Calculated properties

r2SCAN+rVV10 predicts that monoclinic Hg₃Ga₄I₄ in C2/m, no. 12 has an energy of formation of -0.15 eV per atom.
DFT (r2SCAN) gives YPd in P213 an energy of formation of -0.75 eV per atom. As measured, YPd (phase not stated) has a formation enthalpy of -190 kJ/mol, or -0.984 eV/atom (298 K, high temperature calorimetry).
r2SCAN+rVV10 gives a chemically disordered alloy of MoTe₁.₈₆₇O₀.₁₃₃ in P6₃/mmc, no. 194 (remark: The cell didn't keep the structure that is given, since its atoms moved up to 0.9 Å from their sites, so its values are those of a distorted form) an energy of formation of -0.38 eV per atom.
DFT (r2SCAN) gives rhombohedral NaLi₂CrF₆ in R-3, no. 148 an energy of formation of -3.15 eV per atom.
DFT (r2SCAN) gives orthorhombic Ti₂ZnGe₃ in Amm2, no. 38 an energy of formation of -0.40 eV per atom.
DFT (r2SCAN) gives cubic ScNiRuGa in F-43m, no. 216 an energy of formation of -0.56 eV per atom.
DFT (PBEsol) gives orthorhombic Ti₂Si in Immm, no. 71 an energy of formation of -0.57 eV per atom.
DFT (r2SCAN) gives RbCoTaS3 in P21/m an energy of formation of -1.13 eV per atom.
r2SCAN+rVV10 gives MnTaNb2S6 in P63/mcm an energy of formation of -1.32 eV per atom.
DFT (r2SCAN) gives tetragonal Rh₂ZnGe in P4/mmm, no. 123 an energy of formation of -0.49 eV per atom.
DFT (PBEsol) gives tetragonal LaPd₃Si in P4mm, no. 99 an energy of formation of -0.90 eV per atom.
DFT (r2SCAN) gives rhombohedral Sc₄PtZnGa₂ in R-3m, no. 166 an energy of formation of -0.77 eV per atom.